First-principles data

Within r²SCAN+rVV10, Ba2IrZnN (P4/mmm) is found to have a resistivity times mean free path along worst axis of 18.3 ×10⁻¹⁶ Ω m².
Sr3Zn3Al (C2/m) was studied in r2SCAN meta-GGA, where its resistivity times mean free path along worst axis equals 56.0 ×10⁻¹⁶ Ω m² and its spin polarisation of current equals 3 %.
Within r2SCAN meta-GGA, Ta2Pd (Fmmm) is found to have a resistivity times mean free path along worst axis of 12.1 ×10⁻¹⁶ Ω m².
Sc5BTe4 (I4/m) was studied in r2SCAN meta-GGA, where its resistivity times mean free path along worst axis equals 89.2 ×10⁻¹⁶ Ω m².
HfNb2Ga4 (I4/mmm) was studied in r2SCAN meta-GGA, where its resistivity times mean free path along worst axis equals 33.9 ×10⁻¹⁶ Ω m².
Within r2SCAN meta-GGA, La2RuPdN (P4/mmm) is found to have a resistivity times mean free path along worst axis of 25.4 ×10⁻¹⁶ Ω m².
Within r2SCAN meta-GGA, YCo2Al3 (Imma) is found to have a resistivity times mean free path along worst axis of 19.1 ×10⁻¹⁶ Ω m² and a spin polarisation of current of 54 %.
Within r2SCAN meta-GGA, Sc4Rh2Zn (R-3m) is found to have a resistivity times mean free path along worst axis of 14.9 ×10⁻¹⁶ Ω m².
Sc3Mg2Ni2 (Cmmm) was studied in r2SCAN meta-GGA, where its resistivity times mean free path along worst axis equals 34.7 ×10⁻¹⁶ Ω m².
Sc4PdC2 (Cmcm) was studied in r2SCAN meta-GGA, where its resistivity times mean free path along worst axis equals 38.3 ×10⁻¹⁶ Ω m² and its spin polarisation of current equals -17 %.
Pt3Tl2 (P63/mmc) was studied in r2SCAN meta-GGA, where its resistivity times mean free path along worst axis equals 96.0 ×10⁻¹⁶ Ω m².
Within r2SCAN meta-GGA, Ti3PdZn2 (Pmmm) is found to have a resistivity times mean free path along worst axis of 14.2 ×10⁻¹⁶ Ω m².
Within r2SCAN meta-GGA, ZrTi2Al4 (I4/mmm) is found to have a resistivity times mean free path along worst axis of 20.4 ×10⁻¹⁶ Ω m².
Within r2SCAN meta-GGA, Mg2HfPd8 (C2/m) is found to have a resistivity times mean free path along worst axis of 21.3 ×10⁻¹⁶ Ω m².
MgTa2Ru3 (P4/mmm) was studied in r2SCAN meta-GGA, where its resistivity times mean free path along worst axis equals 198 ×10⁻¹⁶ Ω m².
Within r2SCAN meta-GGA, Ca3Pt4Zn7 (C2/m) is found to have a resistivity times mean free path along worst axis of 28.2 ×10⁻¹⁶ Ω m².
Ti4CBi2N (P-3m1) was studied in r2SCAN meta-GGA, where its resistivity times mean free path along worst axis equals 26.3 ×10⁻¹⁶ Ω m².
RhIr5Ga6 (Cmmm) was studied in r2SCAN meta-GGA, where its resistivity times mean free path along worst axis equals 18.2 ×10⁻¹⁶ Ω m².
Within r²SCAN+rVV10, La4As3Se (I4/mmm) is found to have a resistivity times mean free path along worst axis of 35.3 ×10⁻¹⁶ Ω m².
Sc4NCl6 (Pbam) was studied in r2SCAN meta-GGA, where its resistivity times mean free path along worst axis equals 459 ×10⁻¹⁶ Ω m².
Within r2SCAN meta-GGA, NiAgIn4 (P4/mmm) is found to have a resistivity times mean free path along worst axis of 13.4 ×10⁻¹⁶ Ω m².
LaNiPN (P4/nmm) was studied in r2SCAN meta-GGA, where its resistivity times mean free path along worst axis equals 31.0 ×10⁻¹⁶ Ω m².
Sr2Nb5O9 (P4/mmm) was studied in r2SCAN meta-GGA, where its resistivity times mean free path along worst axis equals 141 ×10⁻¹⁶ Ω m².
Within r2SCAN meta-GGA, VCuSi (Pnma) is found to have a resistivity times mean free path along worst axis of 59.8 ×10⁻¹⁶ Ω m².
YRh2In2 (P21/m) was studied in r2SCAN meta-GGA, where its resistivity times mean free path along worst axis equals 28.7 ×10⁻¹⁶ Ω m².
Within r2SCAN meta-GGA, Ni3Pd3Pt (R-3) is found to have a resistivity times mean free path along worst axis of 12.3 ×10⁻¹⁶ Ω m² and a spin polarisation of current of 53 %.
Y2MgPd3 (P-3m1) was studied in r2SCAN meta-GGA, where its resistivity times mean free path along worst axis equals 15.1 ×10⁻¹⁶ Ω m².
Within r2SCAN meta-GGA, Cr2MnCo (P4mm) is found to have a resistivity times mean free path along worst axis of 40.0 ×10⁻¹⁶ Ω m² and a spin polarisation of current of -15 %.
Within r²SCAN+rVV10, Ca6PtTe2 (P-62m) is found to have a resistivity times mean free path along worst axis of 98.8 ×10⁻¹⁶ Ω m².
EuV(PO4)2 (C2/m) was studied in r²SCAN+U, where its resistivity times mean free path along worst axis equals 187 ×10⁻¹⁶ Ω m² and its spin polarisation of current equals 100 %.
Within r²SCAN+rVV10, GdNpSe4 (Imm2) is found to have a resistivity times mean free path along worst axis of 118 ×10⁻¹⁶ Ω m².
Ca2Ni4GaAs3 (P-4m2) was studied in r2SCAN meta-GGA, where its resistivity times mean free path along worst axis equals 14.8 ×10⁻¹⁶ Ω m².